Calculated properties

formula, space group, case, functional, remark, result
Cs₂CdTiS₄, "Fddd, No. 70", -, r2SCAN+rVV10, -, EFG Vzz (Cs) 7.47 ×10²¹ V/m²; asymmetry parameter of the electric field gradient at Cs 0.75; modulus of the cesium nuclear quadrupole coupling e²Qq/h 0.619 MHz; highest ν_NQR(Cs) 0.125 MHz; EFG Vzz (Cd) -7.81 ×10²¹ V/m²; asymmetry parameter of the electric field gradient at Cd 0.24
GaAlS₂, "C2/c, No. 15", -, r2SCAN+rVV10, -, E(VB) − E(VB−1) 0.33 eV
La₃YBi₃, "P2₁3, No. 198", -, r2SCAN+rVV10, -, mean Bader basin volume V_Bader of La 26.3 Å3; mean Bader basin volume V_Bader of Y 20.3 Å3; mean Bader basin volume V_Bader of Bi 44.1 Å3
LaTaNbCu₂, "I4̄m2, No. 119", -, HSE06, -, volume per atom 19.8 Å³ per atom
Cu₂MgSiSe₀.₄₁₇S₃.₅₈₃, "Pmn2₁, No. 31", randomly substituted solid solution, HSE06, -, "band gap from the valence band maximum to the conduction band edge near k = (0, 0, 0.39) 3.19 eV; energy gap to the conduction band edge at the zone-boundary point k = (0, 0.5, 0) 3.31 eV; band gap from the valence band maximum to the conduction band edge near k = (0, 0, 0.22) 3.36 eV"
BaSr₃Mg₂, "P4mm, No. 99", -, r²SCAN, -, shortest Sr–Mg distance 3.61 Å; shortest Ba–Mg distance 3.76 Å
Ba₃In₂P₄, "Pnnm, No. 58", 300 K, r2SCAN+rVV10, -, lattice contribution to the thermal conductivity along a within one grain of size 100 nm 1.4 W m-1 K-1; κL ∥ b (within one 100 nm grain) 1.4 W m-1 K-1; intragrain lattice thermal conductivity along c for a grain size of 100 nm 2.9 W m-1 K-1
Fe₂Co₄ZnSi, "P4/mmm, No. 123", 1:1 superlattice, r²SCAN, -, incompressibility 211 GPa
S in place of Si at the interface of Ti5Si3(10-11) on Si(001), -, 1.69×10¹⁴ per cm², r²SCAN, another sort of site lies lower; a lone dopant may differ; an idealized interface; this method failed its lab check, ΔΦBn (doped − undoped) -0.01 eV
Na₅Li₃Ti₂S₈, "C2/c, No. 15", -, r²SCAN, -, incompressibility 32 GPa
La₈Co₄In, "C2/m, No. 12", -, r²SCAN, -, elastic shear modulus 14.0 GPa; E 37.5 GPa; Poisson's ratio σ 0.34; calculated density 6.72 g/cc; bulk modulus 38.7 GPa; universal anisotropy index A^U 0.99
a-Co₅₉Y₂₅B₁₆, -, -, r²SCAN, a learned potential made the glass, mass density (ρ) 6.63 g/cc